DFT results

[r2SCAN+rVV10] K2Hg2Te2Se [C2/m]: hole eff. mass (b direction) = 0.34 m_0, hole effective mass perpendicular to the bc plane = 2.9 m_0, effective hole mass along the crystallographic c axis = 4.6 m_0